Simulation summary

Calculations on InGaYP3 (P63mc) with PET-MAD-S 1.6 (machine-learned potential) yield a unit cell volume of 308.5 Å³ and a number of atoms in the cell of 12.

Calculations on Pt2Mo-type VNi2 (Immm) with MACE-MPA-0 (machine-learned potential) yield a unit cell volume (6 atoms) of 69.40 Å³.